Computed values

Formula & Symmetry & Method & Abbe number & Threshold energy hν for an absorption coefficient of 1 per micron [eV] & IPA birefringence Δn(0) in the static limit & Spread of the absorption onset energy E$_{onset}$ between polarisations [eV] & Static refractive index in the independent-particle approximation & High-frequency dielectric constant ε$_∞$ in the independent-particle approximation \\
\hline
tetragonal ordered Mg$_{0.5}$Cd$_{0.25}$Zn$_{0.25}$Se & I-42m, no. 121 & an independent-particle absorption spectrum (r²SCAN+rVV10, shifted to G0W0's gap) & 17.0 & 3.32 & 0.015 & 0.02 & 2.20 & 4.82 \\